Ag8In in I4/mmm by r²SCAN → cell volume 319.7 Å³, number of formula units Z 2